| Compound | Symmetry | Theory | Remark | Result |
|---|---|---|---|---|
| Sc4(SO3)(SO4)5 | P1 | G0W0 with the Bethe-Salpeter equation (from r2SCAN) | - | theoretical optical bandgap at the G0W0/BSE level 5.88 eV; energy of the lowest-lying direct excitonic state at the G₀W₀+BSE level 5.90 eV; theoretical exciton binding energy E_b accounted for in the optical band gap 1.60 eV |
| Sr2BN2Cl | R-3m | G0W0 with the Bethe-Salpeter equation (from r2SCAN) | estimated for the indirect exciton, with the direct one at 4.10 eV | theoretical optical bandgap at the G0W0/BSE level 3.62 eV |
| MgSO4 | Cmcm | G0W0 with the Bethe-Salpeter equation (from r2SCAN) | - | theoretical optical bandgap at the G0W0/BSE level 8.68 eV; energy of the lowest-lying direct excitonic state at the G₀W₀+BSE level 8.76 eV; theoretical exciton binding energy E_b accounted for in the optical band gap 1.01 eV |
| KP2N3F2 | P31m | G0W0 with the Bethe-Salpeter equation (from r2SCAN) | estimated for the indirect exciton, with the direct one at 7.06 eV | theoretical optical bandgap at the G0W0/BSE level 6.47 eV |